r2SCAN run on triclinic Bi₂S₁₁ [P1̄] finished: unit-cell volume (Z = 2) = 715.3 Å³, volume per atom = 27.51 Å³
r2SCAN run on tetragonal BeGeAs₂ [I4̄2d] finished: unit cell volume (Z = 4) = 316.4 Å³, volume per atom = 19.78 Å³
r2SCAN run on tetragonal CaAg₂Ge₂ [I4/mmm] finished: volume of the conventional unit cell = 203.7 Å³, number of formula units Z = 2
r2SCAN+rVV10 run on orthorhombic RbZnAlAs₂ [Cmme] finished: unit-cell volume (20 atoms) = 531.2 Å³
r2SCAN+D3(BJ) run on C6H9FO4 [P212121] finished: cell volume V = 687.9 Å³, number of atoms in the cell = 80, volume per atom = 8.599 Å³
r2SCAN+U run on LiNi3F12 [P1] finished: unit cell volume (Z = 1) = 167.0 Å³
HSE06 run on monoclinic PtCu₅ [P2/m] finished: unit cell volume (Z = 1) = 75.70 Å³
r2SCAN run on tetragonal UCoGa₅ [P4/mmm] finished: cell volume V (7 atoms) = 120.0 Å³, volume per atom = 17.15 Å³
LDA run on tetragonal UPt₂P₂ [P4/nmm] finished: unit cell volume (Z = 2) = 164.6 Å³, volume per atom = 16.46 Å³
r2SCAN+U run on rhombohedral BiFe(BO₃)₂ [R3̄] finished: unit cell volume (hexagonal axes) = 325.5 Å³, number of formula units Z = 3
PET-OMat-S (machine-learned potential) run on monoclinic ZrTi₂GeO₈ [Cm] finished: cell volume = 295.0 Å³, number of atoms in the cell = 24
PET-OMAD-S+D3(BJ) (machine-learned potential) run on monoclinic AgInCl₄ [C2/m] finished: volume of the conventional unit cell (Z = 2) = 279.9 Å³, volume per atom = 23.33 Å³
PBEsol run on rhombohedral CdZn₅S₆ [R3m] finished: volume of the conventional unit cell (hexagonal axes, 36 atoms) = 722.0 Å³
r2SCAN run on monoclinic BaBO₂(OH) [P2₁/c] finished: unit-cell volume = 292.6 Å³, number of formula units Z = 4, volume per atom = 12.19 Å³
r2SCAN run on tetragonal Mg₂SnGeN₄ [I4̄] finished: unit-cell volume = 205.0 Å³, number of formula units Z = 2
r2SCAN run on Ag2WO4 [Cc] finished: volume of the unit cell (Z = 4) = 381.9 Å³